Crystal  Space group  Case  Functional  Remark  Result  experiment
Sr2Pd4InSb3  P-4m2  -  r²SCAN  -  magnitude of the In quadrupole coupling constant 143 MHz; highest nuclear quadrupole resonance frequency of indium 23.8 MHz  -
Mg6AgGa5  Cmmm  -  r²SCAN  -  ε2 at 3 eV excluding the intraband (Drude) term 10; ε2 at 5 eV excluding the intraband (Drude) term 2.3  -
NaLi2BiBr6  R-3  +1.5% isotropic strain within the (0001) plane  r²SCAN  -  lowest optical-branch frequency at the BZ center (negative for an imaginary mode) 41.79 cm⁻¹; average high-frequency dielectric constant 3.500; orientationally averaged refractive index in the long-wavelength limit 1.871; birefringence (ne − no) -0.171  -
Ba2MnNpS6  C2/m  -  r²SCAN  -  volume 24.6 Å3/atom  -
ordered Hg0.75Cd0.25Br2  R-3m  -  HSE  -  calculated minimum direct band gap 2.83 eV  -
TiNi on AlGaN2(0001)  -  -  r²SCAN with HSE06 band edges  this method failed its lab check  n-SBH 1.04 eV; p-SBH 3.15 eV  -
RhI2Br  C2/m  -  r²SCAN+rVV10  -  me* 1.00 m_0  -
ordered RbCuS0.5Se0.5  Amm2  using the Cs2Cu2SSe cell parameters  r²SCAN  -  lowest optical-branch frequency at the BZ center (negative for an imaginary mode) 31.28 cm⁻¹; average high-frequency dielectric constant 3.725; orientationally averaged refractive index in the long-wavelength limit 1.930  -
LaTe3  Cmcm  -  optB86b-vdW  -  formation energy per atom -1.11 eV/atom  -
BiCuTe2  Pnma  -  r²SCAN+rVV10  -  formation energy per atom -0.14 eV/atom  BiCuTe2 (phase not stated): formation enthalpy = -61.3 kJ/mol (298 K, EMF)
FeCo7Rh2  P-1  -  r²SCAN  -  saturation magnetisation μ_0M_s 1.78 T; spin polarization at the Fermi level -57 %  -
Ag2VBr6  C2/c  -  r²SCAN+U+rVV10  -  hull distance 140 meV/atom; ρ 4.30 g/cc  -
Sc2S3  R-3c  +1.6% isotropic strain within the (11-20) plane  r²SCAN  -  a-axis length 6.507 Å; c 17.90 Å; ρ 2.870 g/cc; average nearest-neighbor distance 2.562 Å; shortest S–neighbor distance in the first coordination shell 2.557 Å; d_max from S to its first coordination shell 2.646 Å  unstrained Sc2S3 (orthorhombic, Fddd): density = 2.91 g/cm³ (298 K)
P-4m2 InGaAs2(001) [zincblende (100)] on P-4m2 Ga2AsP(100) [zincblende (110)]  -  -  r²SCAN+rVV10 with HSE06 band edges  -  VBM of the film relative to the substrate -0.04 eV; CBM of the film relative to the substrate -1.24 eV  -
DyCoSi  Pnma  -  r²SCAN  -  electric field gradient Vzz at Co 4.76 ×10²¹ V/m²; η of the EFG at Co 0.98; magnitude of the Co quadrupole coupling constant 48.3 MHz; highest nuclear quadrupole resonance frequency of cobalt 9.30 MHz; electric field gradient Vzz at Si 1.63 ×10²¹ V/m²; η of the EFG at Si 0.12  -
HfZrN2O  I4mm  at p = 9 GPa  r²SCAN  -  lowest optical-branch frequency at the BZ center (negative for an imaginary mode) 129.6 cm⁻¹  -
gamma-Ge3N4  Fd-3m  N vacancy  r²SCAN with HSE06 band edges  -  triple donor level (3+/2+) above Ev 0.74 eV; triple donor level (3+/2+) below Ec 2.70 eV; double donor level (2+/+) above Ev 0.92 eV; double donor level (2+/+) below Ec 2.52 eV; donor level (+/0) above Ev 2.76 eV; donor level (+/0) below Ec 0.68 eV  -
wurtzite GaN  P63mc  Al on Ga's site next to interstitial Ga  HSE  the host may rearrange around Al_Ga–Ga_i(+1); shallow levels aren't counted  most negative stable charge state 1 e  -
BaIr2In8  C2/m  -  r²SCAN  -  free-carrier plasma frequency 2.58 eV; r.m.s. Fermi speed 4.47 ×10⁵ m/s; ρ·λ 36.2 ×10⁻¹⁶ Ω m²; minimum plasma frequency 2.25 eV; largest principal plasma frequency 2.78 eV; resistivity–mean free path product along the best axis 30.3 ×10⁻¹⁶ Ω m²  -
InF3  R-3c  v_F center  r²SCAN with HSE06 band edges  -  zero-phonon transition energy for hole capture by the q = -1 defect 5.16 eV; relaxation energy for hole capture in charge state -1 1.79 eV; average vibrational quantum for hole capture by a center of charge -1 40 meV; lower limit on the Huang–Rhys factor for hole capture by a center of charge -1 45.4; ΔEb (classical, nonradiative hole capture, q = -1) 1.58 eV; emission maximum assuming radiative hole capture by a center of charge -1 3.37 eV  -
La2Co2In  Pbam  -  r²SCAN  -  La 5d orbital occupancy per atom 2.3; occupied La 5d band centre relative to EF -1.94 eV; La 4f orbital occupancy per atom 0.2; occupied La 4f band centre relative to EF -1.26 eV; Co 3d orbital occupancy per atom 7.8; occupied Co 3d band centre relative to EF -2.08 eV  -
CaB4O7  Pmn21  -  r²SCAN  -  largest ωLO among the polar modes 1345 cm⁻¹  -
Ce5C6Br3(001) surface  C2/m  C termination above C  r²SCAN  -  vacuum work function 4.16 eV  -
InAl4Sb5  Imm2  -  r²SCAN+rVV10  -  single-crystal elastic constant C11 100 GPa; single-crystal elastic constant C12 23.1 GPa; single-crystal elastic constant C13 40.8 GPa; single-crystal elastic constant C22 101 GPa; single-crystal elastic constant C23 41.0 GPa; single-crystal elastic constant C33 82.1 GPa  -